Calculated properties

## C14H14N4O2 [P21/c]
r2SCAN+rVV10 results
Vzz(O): -14.8 ×10²¹ V/m²
ηQ(O): 0.26
O quadrupolar coupling constant CQ (absolute value): 9.16 MHz
highest nuclear quadrupole resonance frequency of oxygen: 2.71 MHz

## C₄H₈Cl₂O₂Sn [P2₁/c, monoclinic]
r2SCAN+rVV10 results
ΔHf: -0.5 eV/atom

## SnPt₅ [R32, rhombohedral]
r²SCAN results
hyperbolic bandwidth: 0.00 eV
⟨ε2^inter⟩ (800–2500 nm): 51

## silver metasilicate [Aem2, orthorhombic]
DD-r2SCANH with spin-orbit coupling results
excess of the smallest direct bandgap over the fundamental bandgap at the DD-r2SCANH level: 0.62 eV

## C₆H₁₆O₄SSn [P1̄, triclinic]
r2SCAN+rVV10 shifted to the HSE06 gap results
photon energy at which the direct absorption coefficient reaches 1 μm⁻¹: 6.27 eV
calculated energy difference ΔE (absorption onset minus band gap): 0.10 eV
photon energy at which the direct absorption coefficient reaches 10 μm⁻¹: 6.54 eV
α at 589 nm (direct transitions only): 0.00 per μm
η_max of an ideal 0.5 μm thick solar cell (direct transitions only): 0.0 %

## MoNbS₃Se [Pm, monoclinic], 2D sheet, 1 layer
LDA results
density of states within about 0.2 eV of the Fermi energy: 0.607 states/eV per atom

## CaScPt2Ga2 [P-3m1], (11-20) surface, 6.6 Å film
r²SCAN results
density of states within about 0.2 eV of the Fermi energy: 0.906 states/eV per atom

## C2221 Y3TaO7(110) on P21/c La2SiO5(10-1)
r2SCAN+rVV10 with HSE06 band edges results
valence-band offset (Y₃TaO₇ minus La₂SiO₅): 0.18 eV
conduction-band offset (Y₃TaO₇ minus La₂SiO₅): -1.00 eV

## SnRu₂Mg [P4/mmm, tetragonal]
r²SCAN results
calculated band-gap energy: 0.0 eV

## PtSi₃P₂ [P1, triclinic], selenium incorporated on the phosphorus sublattice, site 1a at 0.44 0.68 0.33
r2SCAN with HSE06 band edges results
remark: further charges may be stable
trap level Et − Ev (+1/0): 1.01 eV
trap depth Ec − Et (+1/0): 0.01 eV

## InBi [P4/nmm], Zr substituting for In, 1 in 16
HSE06 results
remark: doubtful: it relaxed to a cell whose proportions differ from the given one's by over 8%
substitutional energy: 0.0 eV

## NiC₂N₂H₄S₄ [P2₁/c, monoclinic]
HSE06 results
calculated smallest direct band-gap energy Eg,dir: 3.23 eV
calculated Eg^SOC: 3.21 eV